First-principles data

crystal	symmetry	theory	cell volume V [Å³]	number of formula units Z	volume per atom [Å³]
KPbVO4	P-3m1	r2SCAN	227.9	2	16.28